triclinic Br2 Cl4 In1 Tl1 in P1 / rVV10 / shear modulus (Hill average): 7.24 GPa / Young's modulus (Hill average): 18.71 GPa / highest zone-centre vibration of the computed cell: 242.2 cm⁻¹ / energy of mixing from TlCl2Br and InCl2Br in the Cm structure: 0.207 meV/atom / Poisson's ratio (Hill average): 0.293
orthorhombic lanthanum vanadite / HSE / energy of formation: -3.25 eV/atom
NiCu3Al4 in P4/mmm / r²SCAN / bulk modulus: 147 GPa
trigonal Ni1 O9 Os2 Sr3 in P-3m1 / r2SCAN+U / largest spin moment within a sphere: 1.73 μB
hexagonal Cd2 Ti1 in P6/mmm / r²SCAN / density of states within about 0.2 eV of the Fermi level: 0.981 states/eV per atom / mean Fermi velocity: 2.586 10⁵ m/s / spin polarisation near the Fermi level: 52.44 % / largest spin moment on one atom: 1.074 μB
orthorhombic Ge1 Li1 O4 Sc1 in Pnma / r²SCAN / electrons per atom (filled shells, Sc 3d): 1.1 / band centre from the valence band top (filled shells, Sc 3d): -2.44 eV / electrons per atom (filled shells, Ge 4s): 0.5 / band centre from the valence band top (filled shells, Ge 4s): -6.36 eV / electrons per atom (filled shells, Ge 4p): 1.0 / band centre from the valence band top (filled shells, Ge 4p): -3.61 eV
alpha-PbO2-type tin dioxide / TASK / onset of strong absorption (10 per μm): 5.046 eV / reflectance at 589 nm: 9.215 % / refractive index at 589 nm: 1.872 / extinction coefficient at 589 nm: 0.000 / refractive index at 193 nm: 2.087 / extinction coefficient at 193 nm: 0.324; vs measured: SnO2 (P42/mnm): refractive index 1.997 (at 589 nm)
hexagonal Al2 Ba1 Ga2 O7 in P6_3/m, at 3 GPa / r²SCAN / hole mass (harmonic mean over directions): 2.226 m_e
orthorhombic Cd4 Se3 Te1 in Pmm2, Te self-interstitial, in the growth that favours it most / r2SCAN+rVV10 with HSE06 band edges (remark: further charges may be stable) / formation energy with Fermi level in mid gap: 2.09 eV
melt-quenched amorphous WTi (atomic ratio W:Ti = 78:22) / r²SCAN (remark: a learned potential made the glass; some cells are partly ordered) / density: 15.5 g/cm³
CoInO4 in P21/c, on the lattice of IrInO4 / SevenNet-l3i5 (machine-learned potential) / lowest optical phonon at the zone centre (negative if imaginary): -27.57 cm⁻¹
hexagonal Mg6 Sn3 Sr2 in P-62m / r²SCAN / states at the Fermi level: 0.28 per eV per atom